Crystal & Symmetry & Functional & Remark & ΔEf [eV per atom] & experimental value \\
\hline
C15H18N2O4S & P-1, No. 2 & r²SCAN+rVV10 & - & -0.28 & - \\
Sc3HfRu4 & R-3m & r²SCAN & - & -0.67 & - \\
PbBa4O5 & I4, No. 79 & LDA & doubtful: it includes the strain energy of another functional's geometry & -2.49 & - \\
GaOsSr2 & R3m, No. 160 & GGA-PBEsol & - & -0.02 & - \\
Ba3Pd4Ag2 & C2/m & r²SCAN & - & -0.48 & - \\
VCsO3 & Pbcm, No. 57 & r²SCAN & - & -2.56 & - \\
Ge2BiSbTe6 & Cm, No. 8 & GGA-PBEsol & - & -0.09 & - \\
Mg2SiGeAs4 & I-4 & r²SCAN & - & -0.40 & - \\
MgCu2Cs2Br6 & C2/m, No. 12 & r²SCAN+rVV10 & - & -1.33 & - \\
Fe3Se4S2 & Pm & r²SCAN & - & -0.34 & - \\
WC & Pm-3m, No. 221 & r²SCAN & - & 0.69 & WC (P-6m2): formation enthalpy = -40.2 kJ/mol (298 K) \\
Ti6PtPd & Pm-3 & HSE06 & - & -0.53 & - \\